First-principles data

Calculations on the (1 1 0) surface plane of monoclinic intermetallic VPt4Pd2 [C2/m] (slab thickness = 3.5 Å) with rev-vdW-DF2 yield a work function Φ of 5.12 eV.
Calculations on the (0001) surface of CaAl2Ge2 [P-3m1] (ending in half a plane of Ca over Ge) with r²SCAN yield a work function Φ of 1.59 eV.